Within r2SCAN+D4, CaZn2Al2 (I4/mmm) is found to have a volume of the unit cell (10 atoms) of 187.9 Å³.
YWN2 (P-1) was studied in r²SCAN, where its volume of the unit cell (Z = 4) equals 189.6 Å³ and its volume per atom equals 11.85 Å³.
rhombohedral antimony was studied in PBEsol, where its volume of the unit cell (hexagonal axes) equals 177.3 Å³ and its number of atoms in the cell equals 6.
Sr2ZrNbO6 (P4/mmm) was studied in SevenNet-l3i5 (machine-learned potential), where its volume of the unit cell equals 142.2 Å³ and its number of atoms in the cell equals 10.